First-principles data

Q: What does r2SCAN give for inverse Heusler Fe2CoGa?
A: The perceptual lightness L* is 82, the a* value is -2, the CIE b* is 5 and the colour coordinate C* (CIELAB) is 5.

Q: What does r2SCAN give for monoclinic Ca3 Pd1 Zn1 (P21/m, No. 11)?
A: The perceptual lightness L* is 84, the a* value is 0.00, the CIE b* is 11 and the colour coordinate C* (CIELAB) is 11.